- Sn2TiS3Se3 (P3m1): rVV10 (remark: doubtful: the gap is so narrow that the bands may be inverted) directionally averaged hole effective mass (harmonic mean) 0.218 mₑ
- CaScCu2Ga2 (P-3m1, trigonal): r2SCAN meta-GGA reflectivity (450 nm) 45 %, reflectivity (550 nm) 51 %, reflectivity (633 nm) 52 %, reflectivity (650 nm) 52 %